Computed values

Task: estimate the HSE result for Ag2Cu3O6 (space group P-1).
Answer: atomic volume 13 Å3/atom

Q: What does r2SCAN+rVV10 give for MgRbP (space group P4/nmm) (absolute temperature 600 K)?
A: The κL along a in a single 100 nm grain is 2.0 W/(m·K), the b-axis κph within one 100 nm crystallite is 2.0 W/(m·K) and the lattice contribution to the thermal conductivity along c within one grain of size 100 nm is 0.62 W/(m·K).

Task: estimate the r²SCAN result for Rh2Te (space group Pnma).
Answer: imaginary dielectric function ε2 (interband only) at 3 eV 17 and imaginary dielectric function ε2 (interband only) at 5 eV 6.8

Task: estimate the LAK result for Si7C (space group Pmm2) (uniaxial strain ε = -2.4% along [100]).
Answer: atomic volume 17 Å3/atom

Q: What does HSE give for Au(i) migration in wurtzite aluminum nitride (space group P6_3mc) (singly negative)?
A: The ΔEm for migration in the (0 0 1) plane is 0.46 eV.

Task: estimate the r2SCAN+rVV10 result for K3LaBi2S6 (space group C2/m).
Answer: me* 0.87 m0

Task: estimate the r2SCAN+rVV10 with HSE06 band edges result for Ga on Mo's site in 2H-MoS2 (space group P63/mmc) (in the growth that favours it most) (remark: further charges may be stable).
Answer: formation energy at the VBM for charge state +1 4.18 eV, formation energy at the VBM for charge state 0 3.96 eV and formation energy at the VBM for charge state -1 4.30 eV

Task: estimate the r²SCAN result for Al2Ni3Mn (space group P-3m1).
Answer: shortest Ni–Al distance 2.47 Å and shortest Mn–Ni distance 2.49 Å

Q: What does r2SCAN+rVV10 give for Bi2Tl2CsCl9 (space group P-3m1)?
A: The atomic volume is 32 Å3/atom.

Task: estimate the r²SCAN result for zirconium selenite (Zr(SeO3)2) (space group P2_1/c) (absolute temperature 300 K).
Answer: isochoric heat capacity Cv 1.97 MJ/(m³ K)

Task: estimate the PBEsol+D3 result for LiCa2AgBr6 (space group R3) (+4.5% uniaxial strain along [1-100]).
Answer: atomic volume 27 Å3/atom

Q: What does r²SCAN give for PdLaSrGe2 (space group C2/m)?
A: The unsigned quadrupole coupling constant (QCC) of La is 18.6 MHz, the highest pure quadrupole resonance frequency of lanthanum is 3.61 MHz, the EFG Vzz (Pd) is 15.6 ×10²¹ V/m², the (Vxx − Vyy)/Vzz at the Pd site is 0.07, the unsigned quadrupole coupling constant (QCC) of Pd is 249 MHz and the highest pure quadrupole resonance frequency of palladium is 74.5 MHz.

Q: What does r2SCAN+rVV10 give for Sn (100)/La2SiO5 (−101)?
A: The interfacial separation is 2.24 Å.

Task: estimate the HSE result for lutetium pyrogermanate (Lu2Ge2O7) (space group C2/m).
Answer: crystal density 6.685 g/cm3, mean distance to the closest neighbouring atom 1.828 Å, cell length a 6.874 Å, unit cell dimension b 9.055 Å, c 4.962 Å and ∠(a, c) of the conventional cell 102.4 °

Q: What does r²SCAN give for MgKHBr2 (space group P4/mmm)?
A: The calculated band gap Eg is 3.5 eV.

Q: What does r²SCAN give for Sr3NaSbO6 (space group R-3c)?
A: The mean net atomic charge of Na from Bader analysis is 0.85 e, the mean net atomic charge of Sr from Bader analysis is 1.60 e, the mean net atomic charge of Sb from Bader analysis is 2.93 e and the mean net atomic charge of O from Bader analysis is -1.43 e.

Task: estimate the r²SCAN result for the (11-20) facet of Al3Mn4V2 (space group P-3m1).
Answer: E_vac − EF 4.5 eV

Task: estimate the r2SCAN+rVV10 result for Cu3SbTe4 (space group Pmn2_1).
Answer: N(EF) including spin-orbit coupling 0.35 per eV per atom

Task: estimate the r2SCAN with HSE06 band edges result for interstitial Mn in wurtzite ZnO (space group P63mc) (remark: further charges may be stable).
Answer: ZPL energy for electron capture by the +3 charge state 1.95 eV, reorganisation energy λ for electron capture by a centre of charge +3 1.09 eV, average phonon energy for electron capture in charge state +3 52 meV and lower bound on the electron–phonon coupling strength (Huang–Rhys S) for electron capture at defect charge +3 20.9

Task: estimate the r²SCAN result for tantalum pentoxide (Ta2O5) (space group Cm).
Answer: E_hull 56 meV/atom, cohesive energy of the solid 7.34 eV/atom, crystal density 8.20 g/cm3 and formation energy with SOC -3.029 eV/atom
Experimentally, Ta2O5 (phase not stated) has a cohesive energy of 7.16 eV per atom (atomization enthalpy at 298 K, from measured heats, thermochemical cycle), a density of 8.2 g/cm³ (printed as specific gravity) and a formation enthalpy of -2091.6 kJ/mol, or -3.0969 eV/atom (298 K).

Q: What does r²SCAN give for Zr6PdSb2 (space group P-62m)?
A: The shear elastic modulus is 64.1 GPa, the Young modulus is 164 GPa, the Poisson's ratio ν is 0.28, the crystal density is 7.53 g/cm3, the B is 121 GPa and the universal anisotropy index (5G_V/GR + KV/KR − 6) is 0.13.

Q: What does r²SCAN give for Zn8Pt3 (space group C2/m)?
A: The shear elastic modulus is 51.4 GPa, the Young modulus is 139 GPa, the Poisson's ratio ν is 0.35, the crystal density is 12 g/cm3, the B is 153 GPa and the universal anisotropy index (5G_V/GR + KV/KR − 6) is 2.2.

Task: estimate the r²SCAN result for the (100) facet of CuBS2 (space group P2_1) (outermost layer S, subsurface Cu).
Answer: calculated surface gap 1.20 eV

Q: What does HSE give for Mg migration by the vacancy mechanism in ZnS (space group F-43m) (zinc-blende, on Zn's site, paired with a vacancy of Zn, charge -2)?
A: The ΔEm for 3D migration is 1.29 eV and the energy at the top of the highest solute-atom jump is 0.69 eV.

Q: What does r2SCAN+rVV10 give for ordered Mg0.5Hg0.5Se (space group Pmn2_1) (absolute temperature 300 K)?
A: The v_median of heat carriers along the axis of largest κ is 1.4 km/s and the median relaxation time of heat-carrying phonons along the highest-κ direction is 3.6 ps.

Task: estimate the r2SCAN with HSE06 band edges result for B(C) in 27R-silicon carbide (3a site at (0, 0, 0.03)).
Answer: ZPL energy for electron capture by the 0 charge state 1.88 eV, reorganisation energy λ for electron capture by a centre of charge 0 0.33 eV, average phonon energy for electron capture in charge state 0 95 meV, lower bound on the electron–phonon coupling strength (Huang–Rhys S) for electron capture at defect charge 0 3.5, classical CC-diagram barrier to nonradiative electron trapping by a defect of charge 0 1.80 eV and PL peak position for radiative electron capture by the 0 charge state 1.55 eV

Task: estimate the r²SCAN result for GaAl2N3 (space group P-3m1) (at 12 GPa).
Answer: minimum optical phonon frequency ω_min at the Γ point (imaginary modes negative) 194.5 1/cm, Tr(κL)/3 at room temperature 34.48 W/(m·K), phonon thermal conductivity perpendicular to the c-axis at room temperature 36.37 W/(m·K), lattice thermal conductivity κL along c at room temperature 30.70 W/(m·K) and orientation-averaged phonon thermal conductivity at room temperature for isotopically pure material 34.84 W/(m·K)

Q: What does r²SCAN give for BeNaBO3 (space group P-1)?
A: The r2SCAN Eg w/o SOC is 5.43 eV.

Task: estimate the r2SCAN+rVV10 result for Sr (111)/MoB (110).
Answer: ideal work of separation (W_sep) 2.12 J m-2, metal–substrate work of adhesion Wa (not exceeding 2σ_metal) 0.86 J m-2, equilibrium wetting angle θeq 0 ° and interfacial separation 2.24 Å

Task: estimate the r2SCAN+rVV10 with HSE06 band edges result for I4/mcm Ir3Si(001) on R-3m Bi2GeTe4(0001) (remark: this method failed a lab check: a barrier's change between two metals on one substrate).
Answer: Schottky barrier to the valence band 0.648 eV

Task: estimate the r2SCAN+rVV10 result for PtNb2Se2S4 (space group C2/m).
Answer: R at λ = 450 nm 34 %, R at λ = 550 nm 33 %, R at λ = 633 nm 33 % and R at λ = 650 nm 33 %

Q: What does r²SCAN give for Zn3AuNi2ZrHf2 (space group Amm2)?
A: The R at λ = 450 nm is 58 %, the R at λ = 550 nm is 60 %, the R at λ = 633 nm is 56 % and the R at λ = 650 nm is 54 %.